{"formula": "Ba2InBiO", "sg": "P21/m, no. 11", "xc": "r²SCAN+rVV10", "b-axis hole mass m_h,b [m_0]": 0.35, "valence-band hole effective mass at an angle of 16° to the reciprocal axis a* [m_0]": 0.39, "hole eff. mass (16° from c) [m_0]": 1.7}
{"formula": "NiRh2ZnC", "sg": "P4/mmm", "xc": "r2SCAN", "ratio of absorption cross-section to particle volume for a small sphere suspended in water at wavelengths of 400 to 700 nm [μm²/μm³]": 17, "ratio of absorption cross-section to particle volume for a small sphere suspended in water at wavelengths of 700 to 1350 nm [μm²/μm³]": 3.7}
{"formula": "Sr2Bi2O2S3", "sg": "C2/m, no. 12", "case": "point defect Sr(Bi)", "xc": "r²SCAN with HSE06 band edges", "(0/-) charge transition level above the VBM [eV]": 0.01, "(0/-) charge transition level below the CBM [eV]": 2.07}
{"formula": "SrPdWO6", "sg": "P312, no. 149", "xc": "r2SCAN", "conduction-band effective mass parallel to the ab plane [m_0]": 2.5, "effective mass of electrons along the crystallographic c axis [m_0]": 8.9}